Calculated properties

Zr₃O₅(TeO₃) (P1̄, #2) by r2SCAN meta-GGA => net magnetic moment 0.00 μB per formula unit
Y2Sc2SnSiO (C2/m) by r2SCAN meta-GGA => net magnetic moment per formula unit 1.55 μB
Pb₃Se₂S (P3̄m1, #164) by r2SCAN+rVV10 => magnetic moment 0.00 μB/formula unit
Li₂Pb₂Te₃ (Pnma, #62) by r2SCAN+rVV10 => total magnetic moment 0.00 μB per formula unit